| compound | symmetry | method | result |
|---|---|---|---|
| K2Fe(SO4)F3 | Pbcn | r2SCAN+U | main component V_zz of the EFG tensor at S -3.46 ×10²¹ V/m²; η of the EFG at S 0.96; S quadrupolar coupling magnitude 5.80 MHz; highest-frequency S NQR line 3.32 MHz |
| rhombohedral BaIrSb2 (barium iridium antimonide) | R-3m | r2SCAN+rVV10 | main component V_zz of the EFG tensor at Ba 2.52 ×10²¹ V/m²; η of the EFG at Ba 0.00; Ba quadrupolar coupling magnitude 14.4 MHz; highest-frequency Ba NQR line 7.19 MHz; main component V_zz of the EFG tensor at Sb 6.59 ×10²¹ V/m²; η of the EFG at Sb 0.00 |
| orthorhombic MnVO4 (manganese vanadium oxide) | Cmcm | r2SCAN+U | main component V_zz of the EFG tensor at Mn 4.39 ×10²¹ V/m²; η of the EFG at Mn 0.01; Mn quadrupolar coupling magnitude 35.1 MHz; highest-frequency Mn NQR line 10.5 MHz; main component V_zz of the EFG tensor at V 3.25 ×10²¹ V/m²; η of the EFG at V 0.33 |
| trigonal CoNiAs2 (cobalt nickel arsenide) | P-3m1 | r2SCAN | main component V_zz of the EFG tensor at Co 0.79 ×10²¹ V/m²; η of the EFG at Co 0.99; Co quadrupolar coupling magnitude 8.00 MHz; highest-frequency Co NQR line 1.53 MHz; main component V_zz of the EFG tensor at Ni -2.00 ×10²¹ V/m²; η of the EFG at Ni 0.05 |
| Au2Zn | P63/mmc | r2SCAN | main component V_zz of the EFG tensor at Zn 3.45 ×10²¹ V/m²; η of the EFG at Zn 0.00; Zn quadrupolar coupling magnitude 10.2 MHz; highest-frequency Zn NQR line 3.05 MHz |
| Li2U3O7(PO4)2 | I41/amd | r2SCAN | main component V_zz of the EFG tensor at Li -0.151 ×10²¹ V/m²; η of the EFG at Li 0.37; Li quadrupolar coupling magnitude 0.146 MHz; highest-frequency Li NQR line 0.074 MHz; main component V_zz of the EFG tensor at P 1.17 ×10²¹ V/m²; η of the EFG at P 0.08 |
| Cs2GeSe2S | C2/m | r2SCAN+rVV10 | main component V_zz of the EFG tensor at Ge -7.93 ×10²¹ V/m²; η of the EFG at Ge 0.85; Ge quadrupolar coupling magnitude 37.6 MHz; highest-frequency Ge NQR line 5.88 MHz; main component V_zz of the EFG tensor at S -14.7 ×10²¹ V/m²; η of the EFG at S 0.53 |
| cubic Ca-Rh-Sn compound Ca3Rh4Sn4 | I-43m | r2SCAN | main component V_zz of the EFG tensor at Ca -5.34 ×10²¹ V/m²; η of the EFG at Ca 0.00; Ca quadrupolar coupling magnitude 5.27 MHz; highest-frequency Ca NQR line 1.13 MHz; main component V_zz of the EFG tensor at Rh -2.71 ×10²¹ V/m²; η of the EFG at Rh 0.00 |
| YSn3S6 | P21/m | r2SCAN | main component V_zz of the EFG tensor at Y 3.37 ×10²¹ V/m²; η of the EFG at Y 0.43 |
| rhombohedral Sc-Pt-Au-Zn compound Sc4Pt2AuZn | R-3m | r2SCAN | main component V_zz of the EFG tensor at Zn -1.22 ×10²¹ V/m²; η of the EFG at Zn 0.00; Zn quadrupolar coupling magnitude 3.59 MHz; highest-frequency Zn NQR line 1.08 MHz |
| Cs3KNa2Bi2 | P3m1 | r2SCAN+rVV10 | main component V_zz of the EFG tensor at K -0.105 ×10²¹ V/m²; η of the EFG at K 0.00; K quadrupolar coupling magnitude 0.153 MHz; highest-frequency K NQR line 0.077 MHz |
| SrAg2InSe4 | I-42m | r2SCAN+rVV10 | main component V_zz of the EFG tensor at Ag 11.3 ×10²¹ V/m²; η of the EFG at Ag 0.00; main component V_zz of the EFG tensor at Sr -2.78 ×10²¹ V/m²; η of the EFG at Sr 0.00; Sr quadrupolar coupling magnitude 20.5 MHz; highest-frequency Sr NQR line 3.42 MHz |